Crystal  System  Functional  Median energy of the optical transitions [eV]
cubic double perovskite Sr2AlTaO6  +1% uniaxial strain parallel to [110]  TASK  11.15